First-principles data

compound, space group, functional, ρ [g/cc], signed distance to the hull of all other phases (positive above) [meV/atom], cohesive energy (E_coh) [eV per atom]
CaCN3H3, "P-6, No. 174", r2SCAN+rVV10, 2.07, 71, 4.55